| Crystal | Space group | Theory | Compression modulus [GPa] |
|---|---|---|---|
| Rh3Pb2S2 | R-3m | r²SCAN | 96 |
| Hf2AsN | R3m | r²SCAN | 188 |
| Ca$_2$FeO$_4$ | No. 64 | r²SCAN | 136 |
| TaW$_2$ | No. 69 | r²SCAN | 278 |